First-principles data

Task: estimate the r²SCAN+rVV10 result for tetragonal FePd (001) on rhombohedral BaTiO3 (11-20) (remark: this method failed a lab check: work of separation).
Answer: work of separation 1.65 J m-2

Task: estimate the PBEsol result for OsSe4 (C2/m).
Answer: volume per atom 21 Å³/atom